First-principles data

* SnGe4O9 in C2, monoclinic: the study of doping limits (r2SCAN, against HSE06's band edges) CBM energy minus n-type Fermi-level pinning energy 1.69 eV
* BeCu2GeTe4 in I-4, tetragonal: the study of doping limits (r2SCAN+rVV10, against HSE06's band edges) CBM energy minus n-type Fermi-level pinning energy 0.23 eV, p-type doping limit above the VBM -0.19 eV, minimum of the electron and hole doping limits -0.19 eV